{"formula": "Sc5SiTe5", "sg": "C2/m", "xc": "the bands' velocities (r²SCAN, with PBEsol's spin-orbit correction)", "unscreened plasma frequency ω_p from the r²SCAN functional [eV]": 2.51}